- Mg2CuAu4 in I4/mmm: r²SCAN ρλ product along the least favorable axis 14.9 ×10⁻¹⁶ Ω m²